Computed values

Formula  Space group  Functional  Result
Ir3MgTa2  No. 123  r2SCAN meta-GGA  ⟨q_Bader⟩(Mg) 1.61 e; ⟨q_Bader⟩(Ta) 1.48 e; ⟨q_Bader⟩(Ir) -1.52 e
F6HgMg2  No. 162  r2SCAN meta-GGA  ⟨q_Bader⟩(Mg) 1.79 e; ⟨q_Bader⟩(Hg) 1.40 e; ⟨q_Bader⟩(F) -0.83 e